DFT results

| Compound | Space group | Method | Computed E_onset − Eg [eV] | Lowest photon energy with direct absorption coefficient α_dir ≥ 10 μm⁻¹ [eV] | 589 nm absorption coefficient due to k-conserving transitions [per μm] | Ideal solar cell efficiency for a 0.5 μm thick absorber with direct absorption only [%] |
|---|---|---|---|---|---|---|
| NaBi3O4I2 | Amm2 | r2SCAN shifted to the HSE06 gap with spin–orbit coupling | 0.26 | 2.97 | 0.00 | 14.0 |